Simulation summary

PbSe(110) grown on Mg2PN3(100) was studied in r²SCAN+rVV10 with HSE06 band edges, where its valence band offset ΔEv (positive if lower in Mg2PN3) equals 0.905 eV and its conduction band offset ΔEc (positive if lower in Mg2PN3) equals -3.93 eV.